DFT results

HfOS (P213), p-type transport by r2SCAN + spin-orbit coupling => Seebeck coefficient at 900 K (doping 1e+18 per cm³) 719 μV/K, Seebeck coefficient at 900 K (doping 1e+19 per cm³) 521 μV/K, Seebeck coefficient at 900 K (doping 1e+20 per cm³) 326 μV/K, Seebeck coefficient at 900 K (doping 1e+21 per cm³) 156 μV/K
sodium chromium americium oxide NaCr2AmO8 (I-4m2) by r2SCAN => site moments (Am) 5.38 μB
L21 Fe2MnSi by r2SCAN => permittivity at 633 nm (ε1) 12, permittivity at 633 nm (ε2) 21
intermetallic CsTi3Bi3(031) surface (Immm) by r2SCAN => work function 3.54 eV
K3NaOs2O9 (P63/mmc) by r2SCAN => log moment slope with log volume 0.29, hydrostatic bulk modulus 48.8 GPa
BiSb5WO12 (P1) by PBEsol (remark: doubtful) => electron effective mass 0.82 electron masses
intermetallic Ag2Al3 (R-3m) by r2SCAN => states at the Fermi level 0.27 per eV per atom
Mg3CdTe4 (P-4m2), (100) surface, ending in MgCdTe2 over Mg2Te2, from the bulk band edges by r2SCAN+rVV10 => surface electron affinity 3.55 eV
calcium arsenide CaAs (P-62m), (10-10) surface, Ca termination above 2 As, Ca and Ca2As2 by r2SCAN+rVV10 => tensile surface stress averaged over directions -0.7 N/m
Y3MgAgAu2In2 (Amm2) by r2SCAN => field gradient Vzz (In) -7.35 ×10²¹ V/m², field gradient's asymmetry (In) 0.20, quadrupole coupling size (In) 137 MHz, highest NQR line (In) 22.8 MHz
lanthanum iron tin oxide LaFe2SnO6 (P1) by r2SCAN+U => mean Bader basin volume (La) 18.0 Å³, mean Bader basin volume (Fe) 8.8 Å³, mean Bader basin volume (Sn) 10.7 Å³, mean Bader basin volume (O) 12.9 Å³
rubidium technetium fluoride RbTc2F11 (Ibam) by r2SCAN => hole mass (along a) 35 m_e